We ran DFT (PBEsol) on La₄O₄STe (space group Cmmm, #65) and found that its unit-cell volume is 409.3 Å³ and its number of formula units Z is 2.
We ran DFT (r2SCAN) on Sc4CoNi2 (space group R-3m) and found that its unit-cell volume (hexagonal axes, Z = 3) is 365.2 Å³.
We ran PET-OMAD-S (machine-learned potential) on HgPbSe2 (space group P-4m2) and found that its unit-cell volume is 133.9 Å³ and its number of formula units Z is 1.
When Cd₂CuPd₅ (space group I4/mmm, #139) is calculated with SevenNet-l3i5 (machine-learned potential), the unit-cell volume is 257.5 Å³, the number of atoms in the cell is 16 and the volume per atom is 16.09 Å³.